## Mg2CdO3 in P-3m1, -1.6% biaxial strain in the (10-10) plane
r2SCAN results
softest optical mode frequency at q = 0 (negative if unstable): 139.5 cm⁻¹
mean κ_lat (T = 300 K): 12.11 W m⁻¹ K⁻¹
κL perpendicular to c at 300 K: 13.41 W m⁻¹ K⁻¹
mean phonon thermal conductivity κph at 300 K, excluding phonon-isotope scattering: 12.55 W m⁻¹ K⁻¹

## SnN2Se2 in C2/m, 119Sn Mössbauer spectrum
r2SCAN+rVV10 results
Sn isomer shift relative to CaSnO3 or SnO2: 1.32 mm/s
Sn quadrupole splitting: 0.02 mm/s
main component Vzz of the EFG tensor at Sn: -0.26 ×10²¹ V/m²
EFG asymmetry parameter η at the Sn site: 0.11

## LiNbO3-type ZnSnO3 in R3c
r2SCAN results
valence-band hole effective mass within the ab plane: 2.8 m₀
c-axis hole effective mass: 6.3 m₀

## TcHBrCl6 in P1
r2SCAN+rVV10 results
density of states effective mass for electrons: 11 m₀
conduction band effective density of states Nc at 300 K: 8.8e+20 per cm³
separation between the lowest conduction band and the next one of the same spin: 0.04 eV
hole eff. mass: 19 m₀
mdh*: 13 m₀
effective density of states for holes at T = 300 K: 1.2e+21 per cm³

## ZrN(100) grown on TaNi2(112)
r2SCAN+rVV10 results
interfacial work of separation: 4.19 J m⁻²
shortest nearest-neighbour distance across the interface: 2.02 Å
work function difference (ZrN minus TaNi2): -1.80 eV

## LaFeAl3 in Pm-3m
r2SCAN results
calculated band gap: 0.00 eV

## C5H5Cl3Zr in P21/m, at 1.5 GPa
LDA results
average electron effective mass: 2.08 m₀

## Ca3Ni2Ge2 in Pbcm
r2SCAN results
free-carrier plasma frequency: 2.18 eV
Fermi velocity vF (rms): 3.17 ×10⁵ m/s
ρ0λ product: 35.0 ×10⁻¹⁶ Ω m²
lowest free-carrier plasma energy: 0.88 eV
maximum plasma energy ħω_p: 3.19 eV
best-axis ρλ: 18.2 ×10⁻¹⁶ Ω m²

## K impurity in Rh at T = 900 K
r2SCAN results
free energy of solute segregation to grain boundaries: -1.719 eV
most negative segregation energy: -2.074 eV
misfit volume ΔV: 8.984 Å³

## gadolinium oxynitrate in Aem2
r2SCAN+rVV10 results
atomic volume: 12.3 Å^3/atom

## HfVSi(001) slab in P4/nmm, terminated by Hf over Si
r2SCAN results
surface energy γ: 2.44 J m⁻²

## CsRb2LaF6(010) slab in C2/m, 14.0 Å film
r2SCAN+SOC results
remark: doubtful: it includes the strain energy of another functional's geometry
surface energy γ: 0.18 J m⁻²

## Ag2HgGeTeSe3 in Cm
r2SCAN+rVV10 results
calculated band gap: 0.00 eV

## MoSe2 in R-3m, on the lattice of SnSe2
PBEsol+SOC results
maximum site-projected spin moment: 0.424 Bohr magnetons
maximum absolute m_orb over all atomic sites: 0.043 Bohr magnetons

## Y3ScS6 in P21/m
r2SCAN results
rms displacement u_rms of S along [100] at T = 298 K: 0.083 Å
rms displacement of S along the b axis at 298 K: 0.087 Å
rms vibrational amplitude of sulfur in the c direction at 298 K: 0.086 Å

## ZrAu3 in Pmmn
r2SCAN results
remark: metallic, and in good metals electrons carry most of the heat
B/G: 3.33
longitudinal speed of sound: 3.79 km/s
transverse speed of sound: 1.75 km/s
mean acoustic wave velocity: 1.98 km/s
Debye temp.: 223 K
lower limit of lattice thermal conductivity: 0.59 W m⁻¹ K⁻¹

## Ho(0001) grown on ZrSe2(0001)
r2SCAN+rVV10 results
shortest nearest-neighbour distance across the interface: 2.70 Å
interface dipole (ID): -1.93 eV

## CsVH2Cl8 in C2/m
r2SCAN+rVV10 results
dNN(H–Cl): 1.32 Å
dNN(V–Cl): 2.26 Å
dNN(Cs–Cl): 3.41 Å

## PdAu3Ga3 in C2/m
r2SCAN results
Pd 4d contribution to N(EF) in states per eV per Pd atom: 0.15
Au 5d contribution to N(EF) in states per eV per Au atom: 0.070
Ga 4s contribution to N(EF) in states per eV per Ga atom: 0.069
Ga 4p contribution to N(EF) in states per eV per Ga atom: 0.30

## ZrFe6Ga6 in Immm
r2SCAN results
net spin moment: 1.07 μB/atom

## SrB2MnO6 in R-3, neutral O vacancy, 40-atom cell
r2SCAN results
average displacement of first-nearest-neighbor atoms away from the defect site: 0.900 Å
maximum host-atom displacement: 1.017 Å

## BaPd4Au8 in I4/mmm
r2SCAN results
dNN(Pd–Au): 2.73 Å
dNN(Ba–Au): 3.23 Å

## Cu4Sn in R-3m
TM results
remark: doubtful: it includes the strain energy of another functional's geometry
formation energy: 0.26 eV per atom

## Pu2H4Se in R-3m
r2SCAN results
distance to the convex hull: 0.0 meV atom⁻¹
cohesive energy: 3.58 eV per atom
D_calc: 10.05 g cm⁻³
formation energy per atom including spin-orbit coupling: -0.943 eV per atom

## Nb3Pd2 in I4/mmm, +3% biaxial strain in the (001) plane
PET-OMat-S (machine-learned potential) results
E_strain: 24.21 meV atom⁻¹
mean in-plane stress σ∥ (positive = tensile): 6.918 GPa

## BiAlTeCl4 in I-4
Boltzmann equation in r2SCAN results
average phonon linewidth-to-frequency ratio at 300 K from the Boltzmann transport equation with r2SCAN: 12.11 %

## GdMgIn in P-62m
r2SCAN results
ρλ along the worst axis: 187 ×10⁻¹⁶ Ω m²

## Ag(001) bonded to B-terminated Mo2B(001) (CuAl2 structure)
r2SCAN+rVV10 results
interfacial work of separation: 2.35 J m⁻²
work of adhesion Wad (at most 2γ_metal): 2.35 J m⁻²
equilibrium interfacial distance d0: 1.69 Å

## BaAl2Si3O4N4 in Cmc21
r2SCAN results
density of states effective mass for electrons: 0.59 m₀
conduction band effective density of states Nc at 300 K: 1.1e+19 per cm³
splitting between the lowest and second-lowest conduction bands: 1.19 eV
hole eff. mass: 3.0 m₀
mdh*: 5.7 m₀
effective density of states for holes at T = 300 K: 3.5e+20 per cm³

## gamma-MoC in P-6m2, -2% biaxial strain in the (0001) plane
HSE03 results
softest optical mode frequency at q = 0 (negative if unstable): 554.5 cm⁻¹

## antiperovskite Ca3BiN, electrons
HSE06+SOC results
max. power factor/τ (T = 300 K): 4.8 ×10¹⁰ W/(m K² s)
max. power factor/τ (T = 600 K): 15 ×10¹⁰ W/(m K² s)
max. power factor/τ (T = 900 K): 28 ×10¹⁰ W/(m K² s)

## Ti4Sn2BN in P-3m1
r2SCAN results
dNN(Ti–N): 2.12 Å
dNN(Ti–B): 2.19 Å
dNN(Ti–Sn): 2.96 Å